Simulation summary

Si2N2H3Cl13 in No. 1 | r2SCAN+D4 | volume of the conventional unit cell (Z = 1) 485.4 Å³ | volume per atom 24.27 Å³
LaVO3 in Pnma | DFT-PBE | conventional cell volume (Z = 4) 244.6 Å³
Ag2Cu7 in Immm | DFT-HSE06 | cell volume (Z = 2) 240.5 Å³
rock salt potassium hydride | BLYP | volume of the conventional unit cell 190.0 Å³ | number of atoms in the cell 8